DFT results

Compound & Space group & Functional & Permittivity at 633 nm (ε1) & Permittivity at 633 nm (ε2) \\
\hline
BaCaRhIn2 & P4/mmm & r2SCAN & 4.9 & 17 \\
LaHfNbN3 & P21/m, no. 11 & r2SCAN & 6.2 & 10 \\